Computed values

r²SCAN run on Zr2GeSiO8 (space group C2/m) finished: unit cell volume = 257.2 Å³, number of atoms in the cell = 24
r²SCAN run on NbWPt6 (space group P4/mmm) finished: unit cell volume (8 atoms) = 124.3 Å³
SevenNet-l3i5 (machine-learned potential) run on barium strontium calcium sulfide (Ba₂SrCaS₄) (space group Cmmm) finished: unit cell volume = 481.8 Å³, number of formula units Z = 2
PET-OMat-S+D3(BJ) (machine-learned potential) run on Hg₃SSe₂ (space group Cmc2₁) finished: volume of the unit cell = 679.7 Å³, number of formula units Z = 4
r²SCAN run on SrTaCu2As3 (space group Cmce) finished: volume of the conventional unit cell = 1261 Å³, number of atoms in the cell = 56
r²SCAN run on MoRu₂Ni intermetallic (space group P4/mmm) finished: unit-cell volume = 53.07 Å³, number of atoms in the cell = 4
r²SCAN run on ScGaCO (space group P6₃mc) finished: volume of the unit cell (8 atoms) = 96.08 Å³
r²SCAN run on Yb₂CdS₄ thiospinel finished: unit cell volume = 1375 Å³, number of formula units Z = 8
r²SCAN run on RhAl8 (space group I4/mmm) finished: unit cell volume (Z = 2) = 274.9 Å³
DFT-LDA run on potassium bismuth niobium oxide (KBiNb₂O₆) (space group I4̄2m) finished: unit cell volume = 247.3 Å³, number of atoms in the cell = 20, volume per atom = 12.37 Å³
GGA-PBEsol run on gold gallium selenide (Au₃GaSe₄) (space group I4̄2m) finished: cell volume V = 391.0 Å³, number of atoms in the cell = 16, volume per atom = 24.44 Å³
GGA-PBEsol run on Pt₂Sn₃ intermetallic (space group P6₃/mmc) finished: cell volume V (10 atoms) = 213.7 Å³
r2SCAN+rVV10 run on KPt4Ga3 (space group P4/mmm) finished: unit cell volume = 143.8 Å³, number of formula units Z = 1
GGA-PBEsol run on calcium copper phosphide (CaCuP) (space group P6₃/mmc) (remark: doubtful: the cell may not be fully relaxed) finished: volume of the conventional unit cell (Z = 2) = 107.0 Å³
GGA-PBEsol run on lanthanum cobalt silicide (LaCoSi₂) (space group Cmcm) finished: unit cell volume (Z = 4) = 278.7 Å³
PET-OMAD-S+D3(BJ) (machine-learned potential) run on C₄H₆Te₂ (space group Fdd2) finished: volume of the unit cell = 1277 Å³, number of atoms in the cell = 96, volume per atom = 13.30 Å³